Simulation summary

DFT (r2SCAN) predicts that a neutral Hf vacancy (site 2 of 2) in Hf3FePt12 (P4/mmm, No. 123) (supercell size: 32 atoms) has a DOS within ~0.4 eV of EF of 0.553 states/eV per atom, a spin polarization near the Fermi level of -3.94 %, a net μ_spin per cell of 10.13 Bohr magnetons and a maximum local spin moment of 3.703 Bohr magnetons. hybrid DFT (HSE06) predicts that Bi-site P (site 1 of 2) in Sc4AsSbBi2 (P2/m, No. 10) (1/8 substitution) has a DOS within ~0.4 eV of EF of 0.137 states/eV per atom. rev-vdW-DF2 gives NbMoSe4 (Cm, No. 8) a DOS within ~0.4 eV of EF of 0.420 states/eV per atom. DFT (r2SCAN) predicts that Nb-site Sr in Nb2AlC MAX phase (1/16 substitution) has a DOS within ~0.4 eV of EF of 0.353 states/eV per atom.